Cu₂NiSiSe₄ (Pmn2₁, No. 31) by MACE-MPA-0 (machine-learned potential) -> volume of the unit cell (Z = 2) 331.3 Å³
Zr₃InN (Pm3̄m, No. 221) by MS-B86bl -> cell volume 91.59 Å³, number of formula units Z 1
ordered Hf₀.₅Ti₀.₅Si₂ (Amm2, No. 38) by PBE -> cell volume V (12 atoms) 185.5 Å³
SrSn₂ (R3̄m, No. 166) by r²SCAN -> volume of the conventional unit cell (hexagonal axes, 9 atoms) 311.4 Å³, volume per atom 34.60 Å³
PtAu (R-3m) by MACE-MPA-0 (machine-learned potential) -> volume of the conventional unit cell (hexagonal axes, 6 atoms) 100.2 Å³
KRhSe₂ (R3̄m, No. 166) by r2SCAN+rVV10 -> volume of the unit cell (hexagonal axes) 269.5 Å³, number of formula units Z 3
Ru2AlGa (P4/mmm) by r2SCAN-L -> cell volume V 54.06 Å³, number of formula units Z 1, volume per atom 13.51 Å³
NiS₃ (P1, No. 1) by PBE -> volume of the unit cell 391.4 Å³, number of atoms in the cell 16, volume per atom 24.46 Å³
CaTeO₃ (Pnma, No. 62) by HSE06 -> unit cell volume 304.4 Å³, number of atoms in the cell 20
Bi₆TeO₁₂ (R3̄, No. 148) by r²SCAN -> unit cell volume (hexagonal axes, 57 atoms) 890.3 Å³
B6NP2As3 (P3m1) by GFN1-xTB (tight binding) -> conventional cell volume (Z = 1) 139.1 Å³
FrNS₃ (R3m, No. 160) by PBEsol -> unit-cell volume (hexagonal axes) 420.8 Å³, number of atoms in the cell 15
In₃Al₄P₄As₃ (R3m, No. 160) by MACE-MPA-0 (machine-learned potential) -> unit cell volume (hexagonal axes) 1014 Å³, number of formula units Z 3, volume per atom 24.15 Å³
SrRhPb (C2/m, No. 12) by r²SCAN -> unit cell volume (12 atoms) 323.5 Å³, volume per atom 26.96 Å³
zinc-blende AlP (F-43m) by PBE -> cell volume (Z = 4) 168.7 Å³
C₁₅H₁₄BrN (Cc, No. 9) by r2SCAN+rVV10 -> unit cell volume (124 atoms) 1235 Å³